r2SCAN predicts that PaP3 (P63/mmc) has a ρ of 7.29 g/cc, a crystal binding energy relative to isolated atoms of 4.90 eV atom⁻¹ and a total density of states (TDOS) at EF of 0.335 per eV per atom.
mBJ gives NaNCO (R3m) (+0.5% (0001) biaxial strain) a directional harmonic mean hole mass ⟨1/mh*⟩⁻¹ of 3.211 mₑ.